Calculated properties

Task: estimate the PBEsol result for AlSiO3 in P-31m.
Answer: θ$_D$ from elastic constants 793.7 K

Q: What does PBEsol give for rhombohedral ordered In$_{0.25}$Al$_{0.75}$N in R3m?
A: The θ$_D$ from elastic constants is 662.4 K.

Task: estimate the PBEsol result for tetragonal MgHfGa$_2$ in P4/mmm.
Answer: θ$_D$ from elastic constants 347.7 K

Task: estimate the PBEsol result for tetragonal KCuAl$_2$Se$_4$ in I$\bar{4}$.
Answer: θ$_D$ from elastic constants 145.2 K